Within rVV10, Zr<sub>2</sub>TiS<sub>5</sub>Se (#8) is found to have a cell volume of 404.7 Å³ and a number of formula units Z of 2.
Within DFT (PBEsol), Ti3C (R-3m) is found to have a unit-cell volume (hexagonal axes) of 333.8 Å³ and a number of formula units Z of 6.
Within PET-OMat-S (machine-learned potential), Ba<sub>2</sub>Zn<sub>7</sub>In (#115) (remark: doubtful: it relaxed to a cell whose proportions differ from the given one's by over 8%) is found to have a unit cell volume of 236.9 Å³, a number of atoms in the cell of 10 and a volume per atom of 23.69 Å³.
CdMnO3 (I4/mcm) was studied in PET-OMat-S (machine-learned potential), where its conventional cell volume equals 217.5 Å³, its number of atoms in the cell equals 20 and its volume per atom equals 10.87 Å³.
Hf2ZrS4Te2 (P3m1) was studied in HSE06+D3(BJ), where its cell volume V (Z = 1) equals 211.3 Å³ and its volume per atom equals 23.47 Å³.
Within SevenNet-l3i5 (machine-learned potential), MnFe<sub>2</sub>Al<sub>3</sub> (#123) is found to have a cell volume (6 atoms) of 71.98 Å³.
W2RhNi (Pmm2) was studied in r2SCAN meta-GGA, where its cell volume equals 55.64 Å³ and its number of atoms in the cell equals 4.
trigonal Li3LuAs2 (P-3m1, trigonal) was studied in r2SCAN meta-GGA, where its conventional cell volume equals 100.7 Å³ and its number of formula units Z equals 1.
wurtzite ZnO (P63mc) was studied in DFT (PBEsol), where its unit cell volume (Z = 2) equals 47.12 Å³.
CaB2C2 (I4/mcm) was studied in DFT (PBEsol), where its volume of the unit cell equals 206.8 Å³, its number of formula units Z equals 4 and its volume per atom equals 10.34 Å³.
Within GFN1-xTB (tight binding), SnSi<sub>3</sub> (#160) is found to have a unit cell volume (hexagonal axes) of 289.5 Å³ and a number of formula units Z of 3.
Within r2SCAN meta-GGA, YPt2Al (R-3m) is found to have a unit cell volume (hexagonal axes) of 229.0 Å³ and a number of formula units Z of 3.
K<sub>2</sub>ReI<sub>2</sub>Br<sub>4</sub> (#12) was studied in r2SCAN+rVV10, where its unit cell volume (Z = 2) equals 600.3 Å³.
hexagonal ReB<sub>2</sub> was studied in DFT (PBE), where its unit-cell volume (6 atoms) equals 55.01 Å³.
Sc<sub>4</sub>InAlN<sub>6</sub> (#12) was studied in r2SCAN meta-GGA, where its conventional cell volume equals 266.3 Å³ and its number of formula units Z equals 2.
Within revPBE, MnGa<sub>4</sub> (#229) is found to have a cell volume V of 179.2 Å³ and a number of atoms in the cell of 10.